First-principles data

BaAgSi in P213 | DFT (r2SCAN) | distance to the convex hull: 90 meV/atom | atomisation energy per atom: 3.54 eV per atom | N(E_F): 0.36 per eV per atom | unrenormalized Sommerfeld coefficient γ_0: 2.55 mJ/(mol K²) | mass density: 5.51 g/cm^3
VGa in Cmcm, -1.5% isotropic strain within the (001) plane | PBEsol+DMFT | γ: 3.026 mJ/(mol K²)
NiIn4Ag in P4/mmm | PBEsol+DMFT | γ: 5.760 mJ/(mol K²)
Sc4SnSbN2 in P-6m2 | DFT (r2SCAN) | distance to the convex hull: 138 meV/atom | atomisation energy per atom: 5.34 eV per atom | N(E_F): 0.52 per eV per atom | unrenormalized Sommerfeld coefficient γ_0: 9.84 mJ/(mol K²) | mass density: 5.51 g/cm^3 | formation energy E_f calculated with spin–orbit coupling (SOC): -1.406 eV per atom
Y2AlGe2 in Immm | DFT (r2SCAN) | distance to the convex hull: 5 meV/atom | atomisation energy per atom: 4.74 eV per atom | N(E_F): 0.50 per eV per atom | unrenormalized Sommerfeld coefficient γ_0: 5.85 mJ/(mol K²) | mass density: 5.44 g/cm^3
Sr2YZrO6 in P21/c | DFT (r2SCAN) | vibrational entropy at 50 K: 24 J/(mol K) | vibrational entropy at 100 K: 81 J/(mol K) | vibrational entropy at 200 K: 186 J/(mol K) | vibrational entropy at 298 K: 266 J/(mol K) | vibrational entropy at 600 K: 427 J/(mol K) | vibrational entropy at 1000 K: 551 J/(mol K)
NaP2TeO8 in C2/m | DFT (r2SCAN) | distance to the convex hull: 79 meV/atom | atomisation energy per atom: 4.61 eV per atom | N(E_F): 0.16 per eV per atom | unrenormalized Sommerfeld coefficient γ_0: 4.6 mJ/(mol K²) | mass density: 3.54 g/cm^3 | formation energy E_f calculated with spin–orbit coupling (SOC): -1.868 eV per atom
Heusler TiCo2Ge, +1% isotropic strain within the (110) plane | PBEsol+DMFT | γ: 26.280 mJ/(mol K²)
BaIr2Sb2 in P21/m | DFT (r2SCAN) | distance to the convex hull: 50 meV/atom | atomisation energy per atom: 4.85 eV per atom | N(E_F): 0.50 per eV per atom | unrenormalized Sommerfeld coefficient γ_0: 5.85 mJ/(mol K²) | mass density: 10.93 g/cm^3 | formation energy E_f calculated with spin–orbit coupling (SOC): -0.561 eV per atom
Hf7Rh6 in R-3m | PBEsol+DMFT | γ: 28.03 mJ/(mol K²)
PdPt4Zn in P-1 | DFT (r2SCAN) | distance to the convex hull: 56 meV/atom | atomisation energy per atom: 4.93 eV per atom | N(E_F): 1.02 per eV per atom | unrenormalized Sommerfeld coefficient γ_0: 14.52 mJ/(mol K²) | mass density: 17.65 g/cm^3 | formation energy E_f calculated with spin–orbit coupling (SOC): -0.207 eV per atom
Zr3NiO in Cmcm, -1% isotropic strain within the (001) plane | PBEsol+DMFT | γ: 8.310 mJ/(mol K²)
Ba7Al(BO3)6 in R-3 | DFT (r2SCAN) | vibrational entropy at 50 K: 83 J/(mol K) | vibrational entropy at 100 K: 234 J/(mol K) | vibrational entropy at 200 K: 499 J/(mol K) | vibrational entropy at 298 K: 704 J/(mol K) | vibrational entropy at 600 K: 1146 J/(mol K) | vibrational entropy at 1000 K: 1520 J/(mol K)
Mn5B6 in Cmmm | DFT (r2SCAN) | vibrational entropy at 50 K: 2 J/(mol K) | vibrational entropy at 100 K: 20 J/(mol K) | vibrational entropy at 200 K: 84 J/(mol K) | vibrational entropy at 298 K: 147 J/(mol K) | vibrational entropy at 600 K: 302 J/(mol K) | vibrational entropy at 1000 K: 433 J/(mol K)
Co2NiB in I-4 | PBEsol+DMFT | γ: 54.08 mJ/(mol K²)
HfTi2PdNi3P4 in Pm | PBEsol+DMFT | γ: 5.38 mJ/(mol K²)
ZrTi2WN2 in Amm2 | PBEsol+DMFT | γ: 8.208 mJ/(mol K²)
CuAu2Zn3 in Cmmm | DFT (r2SCAN) | distance to the convex hull: 16 meV/atom | atomisation energy per atom: 2.70 eV per atom | N(E_F): 0.24 per eV per atom | unrenormalized Sommerfeld coefficient γ_0: 3.36 mJ/(mol K²) | mass density: 12.35 g/cm^3 | formation energy E_f calculated with spin–orbit coupling (SOC): -0.186 eV per atom
tetrataenite (FeNi) | DFT (r2SCAN) | specific heat capacity at 300 K: 0.418 kJ/(kg K) | electronic contribution to the heat capacity: 0.8 J/(mol K)
TaAu3 in P4/mmm | DFT (PBEsol) | lowest Γ-point phonon frequency excluding acoustic modes (imaginary reported as negative): 66.30 cm-1 | mean linear expansion coefficient α at 300 K: 10.91 ppm/K | macroscopic Grüneisen parameter at 300 K: 2.581 | constant-pressure heat capacity at 300 K: 101.48 J/(mol K) | S(298.15 K): 176.00 J/(mol K)
MgVIr2 in P4/mmm | DFT (r2SCAN) | distance to the convex hull: 8 meV/atom | atomisation energy per atom: 5.70 eV per atom | N(E_F): 0.58 per eV per atom | unrenormalized Sommerfeld coefficient γ_0: 5.48 mJ/(mol K²) | mass density: 13.25 g/cm^3 | formation energy E_f calculated with spin–orbit coupling (SOC): -0.529 eV per atom
Co6PtNi in Pmm2 | PBEsol+DMFT | γ: 144.40 mJ/(mol K²)
S-phase MgCuAl2 | DFT (r2SCAN) | distance to the convex hull: 0.0 meV/atom | atomisation energy per atom: 3.39 eV per atom | N(E_F): 0.27 per eV per atom | unrenormalized Sommerfeld coefficient γ_0: 2.52 mJ/(mol K²) | mass density: 3.63 g/cm^3
kilchoanite (Ca3Si2O7) | DFT (r2SCAN) | vibrational entropy at 50 K: 10 J/(mol K) | vibrational entropy at 100 K: 44 J/(mol K) | vibrational entropy at 200 K: 130 J/(mol K) | vibrational entropy at 298 K: 204 J/(mol K) | vibrational entropy at 600 K: 373 J/(mol K) | vibrational entropy at 1000 K: 515 J/(mol K) [measured: Ca3Si2O7 (rankinite, P21/c): standard entropy 50.4 cal/(mol K) (298 K)]